crystal  space group  method  incompressibility [GPa]
WMo₂  P1̄  DFT (r2SCAN)  288